formula	symmetry	system	theory	remark	result
MgTi6S12	C2/m	-	DFT (r2SCAN)	-	spectral width of the indefinite-permittivity range 0.35 eV; average interband dielectric loss factor ε″ over the 800–2500 nm band 4.2
In2AlCrO6	R3	-	r2SCAN+U	-	dE_g/dP -0.8 meV/GPa; calculated volume deformation potential of the band gap aV 0.15 eV; calculated dE_g^dir/d ln V -1.04 eV; logarithmic volume derivative of the magnetic moment 0.16; incompressibility K 189 GPa
SnLa2SrO6	R-3	at a temperature of 300 K	DFT (r2SCAN)	-	heat-carrier mean free path (median) 37 nm; median vg (heat carriers) 2.9 km/s; thermal-conductivity-weighted median phonon lifetime 10 ps
AlIn4Sb5	R3m	-	DFT (r2SCAN)	-	cell volume per atom 34.0 Å³/atom
CuAgBaAs2	I-4m2	-	OFR2	-	formation energy per atom -0.52 eV per atom
IrTaO4	C2/m	-	DFT (r2SCAN)	-	cell volume per atom 13.2 Å³/atom
Pt3Cu2O8	C2/m	-	r2SCAN+U	-	distance between the nearest platinum and oxygen atoms 1.98 Å; distance between the nearest copper and oxygen atoms 2.03 Å
Sc2C(0001)/hexagonal GaN(11-20), lattice match 2	-	-	r2SCAN+rVV10 with HSE06 band edges	this method failed a lab check: a barrier's change between two metals on one substrate	Ec − EF at the interface 1.22 eV; EF − Ev at the interface 1.98 eV
Rb2VTe2S	P-1	-	r2SCAN + SOC	-	r²SCAN bandgap including SOC 0.86 eV
(111) Tl2Zr surface	P4/mmm	-	DFT (r2SCAN)	-	E_vac − EF 3.75 eV
Zn5MnO11H6F	P3m1	-	DFT (r2SCAN)	-	cell volume per atom 10.3 Å³/atom
C6H14N4	P21/c	-	r2SCAN+rVV10	-	formation energy per atom -0.18 eV per atom
Sc3HfIn	P21/m	-	DFT (r2SCAN)	-	Vzz(Hf) 4.65 ×10²¹ V/m²; Hf quadrupolar asymmetry parameter ηQ 0.13; absolute value of the nuclear quadrupole coupling constant of hafnium 379 MHz; highest Hf NQR frequency 81.0 MHz; Vzz(In) 0.44 ×10²¹ V/m²; In quadrupolar asymmetry parameter ηQ 0.75
C20H10N2	P-1	at p = 2 GPa	r2SCAN+D3(BJ)	-	me* 2.29 m_e
SnAgCl6	C2/m	-	r2SCAN+rVV10 shifted to the HSE06 gap	-	refractive index n at 55° from [100] (λ = 589 nm) 1.81; n at 589 nm along the indicatrix axis 34° from the crystallographic c axis 2.04; refractive index nb at 589 nm 2.51
AlCoGe	Pnma	-	PBEsol+DMFT	-	largest long-lived d-shell local moment in the paramagnetic state 0.104 μB; largest instantaneous d-shell magnetic moment 1.325 μB; mass enhancement factor 1.225